According to r2SCAN+rVV10, RbCl(100) (Fm-3m) on an AlN(11-20) (P63mc) substrate has a work of separation W_sep of 0.376 J/m2, a shortest distance across the interface of 2.38 angstrom and an interface dipole barrier of -1.65 eV.

At the r2SCAN+rVV10 level, LuRh2(110) (Fd-3m) on a WC(10-10) (P-6m2) substrate shows a work of separation W_sep of 3.95 J/m2, a shortest distance across the interface of 1.91 angstrom and a junction contact potential of -1.26 eV.

At the r2SCAN+rVV10 level, BaWO4(001) (I41/a) on a ZnCN2(100) (I-42d) substrate shows a work of separation W_sep of 0.408 J/m2, a shortest distance across the interface of 2.02 angstrom and an interface dipole barrier of -0.850 eV.

According to r2SCAN+rVV10, Fm-3m ZrB12(110) on Ima2 Ca2Ga2O5(010) (remark: this method failed a lab check: work of separation) has a work of separation W_sep of 2.65 J/m2.

At the r2SCAN+rVV10 level, Nb(100) (Im-3m) on a Cu3PSe4(110) (Pmn21) substrate (remark: this method failed a lab check: work of separation) shows a work of separation W_sep of 3.68 J/m2.

According to r2SCAN+rVV10, MgAl2C2(0001) (P-3m1) on a SrNb2O6(101) (P21/c) substrate has a work of separation W_sep of 1.57 J/m2, a shortest distance across the interface of 1.80 angstrom and an interface dipole barrier of -0.681 eV.

At the r2SCAN+rVV10 level, Pm-3m BaMoO3(110) on P3121 BeF2(10-11) (remark: this method failed a lab check: work of separation) shows a work of separation W_sep of 1.24 J/m2.

According to r2SCAN+rVV10, RuAl(110) on a ZrN(110) (rock salt structure) substrate has a work of separation W_sep of 3.40 J/m2, a work of adhesion (capped at twice the metal surface energy) of 3.40 J/m2, a Young's contact angle of 75.0 ° and an interfacial separation of 2.01 angstrom.

According to r2SCAN+rVV10, W(100) (Im-3m) on a ZrO2(100) (Pca21) substrate (remark: this method failed a lab check: work of separation) has a work of separation W_sep of 2.78 J/m2.

According to r2SCAN+rVV10, Cmcm YGe(010) on Fm-3m Pt(110) has a work of separation W_sep of 4.59 J/m2, a shortest distance across the interface of 2.45 angstrom and a junction contact potential of -2.88 eV.

According to r2SCAN+rVV10, MoGe2(100) (Pnma) on a BAsO4(100) (I-4) substrate (remark: this method failed a lab check: work of separation) has a work of separation W_sep of 1.03 J/m2.

At the r2SCAN+rVV10 level, LaOS(201) (Cmce) on a Cu2CdSiTe4(001) (I-42m) substrate shows a work of separation W_sep of 0.609 J/m2, a shortest distance across the interface of 1.90 angstrom and an interface dipole barrier of -0.592 eV.

According to r2SCAN+rVV10, ZnAl2S4(110) (Fd-3m) on a BaTiO3(110) (P4mm) substrate has a work of separation W_sep of 0.888 J/m2 and a shortest distance across the interface of 1.73 angstrom.

According to r2SCAN+rVV10, BaO(100) (Fm-3m) on a RbLaO2(10-14) (R-3m) substrate has a work of separation W_sep of 1.07 J/m2, a shortest distance across the interface of 2.52 angstrom and an interface dipole barrier of -0.0340 eV.

At the r2SCAN+rVV10 level, Cr3C2(001) (Pnma) on a ScPdSb(100) (F-43m) substrate (remark: this method failed a lab check: work of separation) shows a work of separation W_sep of 2.66 J/m2.

According to r2SCAN+rVV10, Bi2TeO6(110) (Cmce) on a NaCl(100) (Fm-3m) substrate, lattice match 2 has a work of separation W_sep of 0.429 J/m2, a shortest distance across the interface of 2.31 angstrom and an interface dipole barrier of -0.0601 eV.